Computed values

compound; symmetry; system; measured; functional; result
LaMnGa4; Pmma; -; -; r2SCAN; "field gradient Vzz (La) 2.00 ×10²¹ V/m²; field gradient's asymmetry (La) 0.80; quadrupole coupling size (La) 9.98 MHz; highest NQR line (La) 1.99 MHz; field gradient Vzz (Mn) 1.79 ×10²¹ V/m²; field gradient's asymmetry (Mn) 0.96"
stannite Cu₂CdGeS₄; -; p-type carriers; -; HSE06+SOC; "highest power factor over relaxation time (300 K) 18 ×10¹⁰ W/(m K² s); highest power factor over relaxation time (600 K) 46 ×10¹⁰ W/(m K² s); highest power factor over relaxation time (900 K) 78 ×10¹⁰ W/(m K² s)"
Tl2CoBr4; P21/m; -; -; r2SCAN+U+rVV10; volume 32 Å³ per atom
AgZn; Cmcm; -; -; r2SCAN; "interband ε2 (3 eV) 11; interband ε2 (5 eV) 3.2"
Ba₂Ag₂Au; C2/m; -; -; r2SCAN; "permittivity at 633 nm (ε1) -5.9; permittivity at 633 nm (ε2) 11"
RbK₂PuO₅; Immm; -; -; r2SCAN; distance to the next valence band of its spin 0.03 eV
MgAs₂O₆; P3̄1m; at 600 K; -; r2SCAN; "median speed (heat carriers along the worst direction) 2.5 km/s; median lifetime (heat carriers along the worst direction) 5.0 ps"
CsTi₆Mo₃C₆O₆; P6̄2m; -; -; r2SCAN; "density 5.06 g/cm³; energy above competing phases 24 meV/atom; cohesive energy 6.67 eV/atom; states at Fermi level 0.30 per eV per atom"
RbCaBiCl₆; P3̄1c; -; -; r2SCAN+rVV10; "nearest neighbours (Bi–Cl) 2.72 Å; nearest neighbours (Ca–Cl) 2.73 Å; nearest neighbours (Rb–Cl) 3.24 Å"
RhCo7; Fm-3m; -; -; HSE06; bulk modulus 188 GPa
orthorhombic AgSCN; -; -; -; r2SCAN shifted to the HSE06 gap; "refractive index at 589 nm (along a) 2.05; refractive index at 589 nm (along b) 2.23; refractive index at 589 nm (along c) 1.85"
alpha-Bi₂Mo₃O₁₂; -; on the r2SCAN structure; band gap 2.88 eV; G₀W₀@PBE; computed least direct gap 4.12 eV
ordered Mg₀.₅Hg₀.₅Te; Pmn2₁; -; -; r2SCAN+rVV10; "field gradient Vzz (Mg) -0.122 ×10²¹ V/m²; field gradient's asymmetry (Mg) 0.83; quadrupole coupling size (Mg) 0.585 MHz; highest NQR line (Mg) 0.159 MHz"
Ca₂PtSi; Cmcm; -; -; HSE06; formation energy -0.8 eV per atom
CuInSnSe₄; I4̄; at 300 K; -; r2SCAN+rVV10; "lattice thermal conductivity 3.9 W/(m K); isotopically pure lattice thermal conductivity 4.0 W/(m K); lattice thermal conductivity in 100 nm grains 2.2 W/(m K); lattice thermal diffusivity 2.6 mm²/s; isochoric heat capacity 1.50 MJ/(m³ K); heat capacity weighted anharmonic linewidth percent of frequency 1.3"
NZP-type NaZr₂(AsO₄)₃; -; at 300 K; -; r2SCAN; "lattice thermal conductivity (a) 1.7 W/(m K); lattice thermal conductivity (b) 1.7 W/(m K)"